Compound, Symmetry, Functional, Remark, Result
Pb₂CdV₂O₈, P2₁/m, PBE+U, -, unit-cell volume 435.5 Å³; number of atoms in the cell 26
MgZn₅CdSe₇, Cm, r2SCAN meta-GGA, -, unit-cell volume (Z = 2) 672.3 Å³
Cu₂SiS₃, Imm2, PET-OMat-S (machine-learned potential), -, unit-cell volume (12 atoms) 213.9 Å³
Cr₂AlNbSe₆, R3, PET-OMat-S (machine-learned potential), -, "unit-cell volume (hexagonal axes, Z = 3) 628.4 Å³"
V₂BN, Cmcm, r²SCAN+rVV10, -, unit-cell volume 139.4 Å³; number of formula units Z 4
Y₃In₃ZrSe₈, R3̄m, r²SCAN+rVV10, -, unit-cell volume (hexagonal axes) 1294 Å³; number of atoms in the cell 45
1T-niobium diselenide, -, vdW-DF3-opt2, -, unit-cell volume (3 atoms) 64.52 Å³
Ti₂Ge, I4/mcm, r2SCAN meta-GGA, -, unit-cell volume 194.2 Å³; number of atoms in the cell 12
Hf₃Pb₂C₂, R3̄m, r2SCAN meta-GGA, -, "unit-cell volume (hexagonal axes, 21 atoms) 399.2 Å³"
Li₃SCl, R3̄m, r2SCAN meta-GGA, -, "unit-cell volume (hexagonal axes, 30 atoms) 522.6 Å³"
MgAu2ZnAl, P3m1, r2SCAN meta-GGA, -, unit-cell volume 89.95 Å³; number of formula units Z 1; volume per atom 17.99 Å³
CrCoSb₄, P2/m, PET-OMat-S (machine-learned potential), -, unit-cell volume (6 atoms) 128.1 Å³
LuPt₂Au, P4/mmm, r2SCAN meta-GGA, -, unit-cell volume 68.88 Å³; number of formula units Z 1
NbTiSi₂, P6̄m2, DFT (PBE), -, unit-cell volume (Z = 1) 62.46 Å³
Mg₂Cd₂ZnS₅, Imm2, MACE-MPA-0+D3(BJ) (machine-learned potential), -, unit-cell volume 457.3 Å³; number of atoms in the cell 20
TiVCr₂N₄, Pm, DFT (PBEsol), doubtful: it relaxed to a cell whose proportions differ from the given one's by over 8%, unit-cell volume (24 atoms) 206.3 Å³
Ca2Pd3Si, R-3m, optPBE-vdW, -, unit-cell volume (hexagonal axes) 337.0 Å³; number of atoms in the cell 18; volume per atom 18.72 Å³
rock-salt NaCl, -, SevenNet-l3i5 (machine-learned potential), -, unit-cell volume (Z = 4) 184.3 Å³
Na₂AuGaF₆, C2/m, DFT (PBEsol), -, unit-cell volume (20 atoms) 292.1 Å³
MgTiCu₄Zn₂, P4/mmm, r2SCAN meta-GGA, -, unit-cell volume (Z = 1) 106.9 Å³
WCoPt, Imm2, PET-OMat-S (machine-learned potential), -, unit-cell volume 83.80 Å³; number of atoms in the cell 6
Pd₄Ge, P4/nbm, HSEsol, -, unit-cell volume (10 atoms) 151.6 Å³
ZrTa₂C, Cmmm, SG4, -, unit-cell volume 127.5 Å³; number of atoms in the cell 8
PdGe (palladium monogermanide), P2₁3, r2SCAN meta-GGA, -, unit-cell volume (8 atoms) 125.7 Å³